Task: estimate the r2SCAN+rVV10 result for As<sub>2</sub>Ba<sub>3</sub>O (Pbam).
Answer: energy separation between the two highest valence bands 0.16 eV

Task: estimate the r2SCAN result for KO<sub>4</sub>Rb<sub>2</sub>Tc (I-4).
Answer: energy separation between the two highest valence bands 2.25 eV